Simulation summary

monoclinic La6BiSb3As2 [C2/m]
functional: r2SCAN+rVV10
main component Vzz of the EFG tensor at Bi: 1.07 ×10²¹ V/m²
bismuth electric field gradient (EFG) asymmetry parameter: 0.06
magnitude of the Bi quadrupole coupling constant: 10.9 MHz
highest zero-field quadrupole resonance frequency of the Bi nuclei: 1.81 MHz
main component Vzz of the EFG tensor at As: -0.56 ×10²¹ V/m²
arsenic electric field gradient (EFG) asymmetry parameter: 0.92

tetragonal Ca2Rh4GaAs3 [P-4m2]
functional: r2SCAN
main component Vzz of the EFG tensor at Ca: 0.86 ×10²¹ V/m²
calcium electric field gradient (EFG) asymmetry parameter: 0.79
magnitude of the Ca quadrupole coupling constant: 0.844 MHz
highest zero-field quadrupole resonance frequency of the Ca nuclei: 0.169 MHz
main component Vzz of the EFG tensor at Ga: -5.22 ×10²¹ V/m²
gallium electric field gradient (EFG) asymmetry parameter: 0.00

tetragonal Rb2MnSnS4 [I-4]
functional: r2SCAN+rVV10
main component Vzz of the EFG tensor at Mn: 5.85 ×10²¹ V/m²
manganese electric field gradient (EFG) asymmetry parameter: 0.00
magnitude of the Mn quadrupole coupling constant: 46.7 MHz
highest zero-field quadrupole resonance frequency of the Mn nuclei: 14.0 MHz
main component Vzz of the EFG tensor at Sn: 6.08 ×10²¹ V/m²
tin electric field gradient (EFG) asymmetry parameter: 0.00

cubic RbUS3 [Pm-3m]
functional: r2SCAN+rVV10
main component Vzz of the EFG tensor at Rb: 0.00 ×10²¹ V/m²
main component Vzz of the EFG tensor at U: 0.00 ×10²¹ V/m²
main component Vzz of the EFG tensor at S: 0.183 ×10²¹ V/m²
sulfur electric field gradient (EFG) asymmetry parameter: 0.00
magnitude of the S quadrupole coupling constant: 0.307 MHz
highest zero-field quadrupole resonance frequency of the S nuclei: 0.154 MHz

monoclinic Fe2Ni5Pd5 [C2/m]
functional: r2SCAN
main component Vzz of the EFG tensor at Fe: -1.01 ×10²¹ V/m²
iron electric field gradient (EFG) asymmetry parameter: 0.13

orthorhombic Zr6InBi [Amm2]
functional: r2SCAN
main component Vzz of the EFG tensor at In: -2.17 ×10²¹ V/m²
indium electric field gradient (EFG) asymmetry parameter: 0.22
magnitude of the In quadrupole coupling constant: 40.4 MHz
highest zero-field quadrupole resonance frequency of the In nuclei: 6.71 MHz
main component Vzz of the EFG tensor at Bi: -8.62 ×10²¹ V/m²
bismuth electric field gradient (EFG) asymmetry parameter: 0.71

orthorhombic BaAg2Te2 [Pnma]
functional: r2SCAN+rVV10
main component Vzz of the EFG tensor at Ba: -4.45 ×10²¹ V/m²
barium electric field gradient (EFG) asymmetry parameter: 0.55
magnitude of the Ba quadrupole coupling constant: 25.4 MHz
highest zero-field quadrupole resonance frequency of the Ba nuclei: 13.3 MHz

orthorhombic germanium selenide (GeSe) [Pmmn]
functional: r2SCAN
main component Vzz of the EFG tensor at Ge: 4.26 ×10²¹ V/m²
germanium electric field gradient (EFG) asymmetry parameter: 0.63
magnitude of the Ge quadrupole coupling constant: 20.2 MHz
highest zero-field quadrupole resonance frequency of the Ge nuclei: 3.26 MHz
main component Vzz of the EFG tensor at Se: 3.77 ×10²¹ V/m²
selenium electric field gradient (EFG) asymmetry parameter: 0.62